ordered YSb0.25P0.75 (Pm-3m) / PBEsol / formation energy per atom -1.47 eV/atom
Sr3B2Se6 (Pnnm) / r2SCAN+rVV10 / formation energy per atom -1.31 eV/atom
Ca2PtH4 (I4/mmm) / r2SCAN / formation energy per atom -0.71 eV/atom
thallium aluminum oxide (TlAlO2) (I-42d) / HSE06 / formation energy per atom -2.15 eV/atom
HfNi2Si2 (I4/mmm) / LDA / formation energy per atom -0.84 eV/atom
ThB2C (Pmma) / PBE / formation energy per atom -0.51 eV/atom
KScSeS (R-3m) / r2SCAN+rVV10 / formation energy per atom -1.97 eV/atom
MoSe2S2 (R-3) / r2SCAN / formation energy per atom -0.22 eV/atom
ordered In0.5Ga0.5Sb (P4/mmm) / PBE / formation energy per atom 0.05 eV/atom
cobalt hydride (CoH) (P6_3/mmc) / PBE / formation energy per atom 0.05 eV/atom
lead bismuth sulfide (PbBi2S4) (R-3m) / PBEsol / formation energy per atom -0.42 eV/atom
rubidium iridium thallium hydride (Rb2IrTlH6) (Fm-3m) / r2SCAN+rVV10 / formation energy per atom -0.31 eV/atom
KVO3·H2O (Pna21) / r2SCAN / formation energy per atom -1.97 eV/atom
sodium copper oxide (Na3Cu4O8) (P-1) / r2SCAN / formation energy per atom -0.98 eV/atom
vanadium chromium osmium silicide (V2CrOs2Si) (P-3m1) / r2SCAN / formation energy per atom -0.42 eV/atom
ScNi2CuAu2 intermetallic (Cm) / r2SCAN / formation energy per atom -0.36 eV/atom
B2TeO5 (C2) / r2SCAN / formation energy per atom -1.95 eV/atom
indium titanium aluminum phosphide (InTiAlP3) (P3m1) / PET-OMat-S (machine-learned potential) / formation energy per atom -0.39 eV/atom
niobium titanium carbide (NbTi2C3) (P-3m1) / WC / formation energy per atom -0.85 eV/atom
ScGe2AsI2 (P3m1) / r2SCAN+rVV10 / formation energy per atom -0.65 eV/atom
lanthanum technetium oxide (La4Tc3O12) (R-3) / r2SCAN / formation energy per atom -2.82 eV/atom
potassium copper zirconium selenide (KCuZrSe3) (Cmcm) / r2SCAN+rVV10 / formation energy per atom -1.32 eV/atom
silver bismuth bromide (Ag3Bi5Br12) (R3) / r2SCAN / formation energy per atom -0.61 eV/atom
BaRh2 intermetallic (Fd-3m) / PET-OMat-S (machine-learned potential) / formation energy per atom -0.05 eV/atom